monoclinic Al₁₁PtY (C2/m) | DFT-r2SCAN | imaginary part of the interband dielectric function at 3 eV: 15 | imaginary part of the interband dielectric function at 5 eV: 4.6
tetragonal GaSc₅Sb₂ (I4/mcm) | DFT-r2SCAN | magnetic transition temperature from mean-field theory (MFT): 693 K | Weiss temperature θW: 672 K | width of the magnon spectrum: 959 meV
tetragonal CdLiNaSiTe₄ (I4̄) | the study of doping limits (r2SCAN, against HSE06's band edges) | n-type Fermi-level limit below EC: 1.42 eV
trigonal DyTl₃As₂O₆ (P3̄m1) | DFT-r2SCAN (remark: 4f levels left out) | formation energy relative to the convex hull: 16 meV atom⁻¹ | mass density: 7.67 g/cm3 | formation energy per atom including spin-orbit coupling: -1.670 eV/atom
trigonal Mg₃Pd₂ (P3̄m1) | SG4 | lowest optical phonon frequency at Γ (imaginary shown as negative): 116.4 cm⁻¹
orthorhombic CoNa₂S₂ (Ibam), at 300 K | DFT-r2SCAN | phonon frequency below which 50% of the heat is carried: 45 cm⁻¹ | phonon frequency below which 90% of the heat is carried: 133 cm⁻¹
hexagonal Bi₃Sn₃Sc₁₀ (P6̄2m) | DFT-r2SCAN | Sc 3d orbital occupancy per atom: 1.9 | EF-referenced center of mass of the occupied Sc 3d partial DOS: -1.56 eV | Sn 5s orbital occupancy per atom: 1.4 | EF-referenced center of mass of the occupied Sn 5s partial DOS: -7.85 eV | Sn 5p orbital occupancy per atom: 3.4 | EF-referenced center of mass of the occupied Sn 5p partial DOS: -2.47 eV
orthorhombic Fe₂TaB₄ (Immm) | DFT-PBEsol | density of states within about 0.2 eV of the Fermi energy: 0.577 states/eV per atom | spin polarization near EF: -56.44 % | maximum local spin moment: 0.937 μ_B | magnetocrystalline anisotropy energy (MAE, easy axis positive): 0.124 meV atom⁻¹ | MAE per unit volume (positive for easy-axis anisotropy): 2.370 MJ/m³ | μ_orb of the most magnetic element: 0.060 μ_B